Calculated properties

Within DFT-r2SCAN, Co4Ni4Rh (I4/mmm) is found to have an average QTAIM atomic volume of Co of 10.5 Å³, an average QTAIM atomic volume of Ni of 10.8 Å³ and an average QTAIM atomic volume of Rh of 14.6 Å³. Within r2SCAN+DMFT at 600 K with a fixed double counting, paramagnetic, NiFe5B16N16S6 (C2, no. 5) (double counting: fixed, bands: r2scan, kelvin: 600) is found to have a gap in the paramagnetic DMFT spectral function of 0.0 eV, a largest persistent on-site moment along one axis in the paramagnetic DMFT solution of 1.26 μ_B and a max. local √⟨m_z²⟩ (DMFT) of 2.25 μ_B. Electrons as charge carriers in PrSF (P4/nmm, no. 129) was studied in r2SCAN + SOC, where its thermoelectric power at 600 K and a carrier density of 1e+18 cm⁻³ equals -480 μV K⁻¹, its thermoelectric power at 600 K and a carrier density of 1e+19 cm⁻³ equals -285 μV K⁻¹ and its thermoelectric power at 600 K and a carrier density of 1e+20 cm⁻³ equals -114 μV K⁻¹. Ge3Ga3Sb3SeS2 (P31m, no. 157) (+2% uniaxial strain along [11-20], other dimensions held) was studied in OFR2, where its calculated VBM–CBM gap equals 0.59 eV. HfZrB3 (Cmcm) was studied in DFT-r2SCAN, where its magnitude of the Zr quadrupole coupling constant equals 16.7 MHz and its highest Zr NQR frequency equals 5.01 MHz. Ti4Mo3Ga (Pmmm) was studied in DFT-r2SCAN, where its average QTAIM charge of Ti equals 1.11 e, its average QTAIM charge of Mo equals -1.12 e and its average QTAIM charge of Ga equals -1.09 e. Nitrogen incorporated on the oxygen sublattice (N_O) in V2O5 (Cc, no. 9) (site 4a at 0.33 0.5 0.32) was studied in r2SCAN with HSE06 band edges (remark: further charges may be stable), where its N_unpaired (q = +3) equals 0.00, its N_unpaired (q = +2) equals 1, its N_unpaired (q = +1) equals 0.00 and its N_unpaired (q = -1) equals 0.00. Within DFT-r2SCAN, CrMnRuSi (F-43m, no. 216) is found to have an average QTAIM atomic volume of Cr of 10.7 Å³, an average QTAIM atomic volume of Mn of 10.3 Å³ and an average QTAIM atomic volume of Si of 13.2 Å³.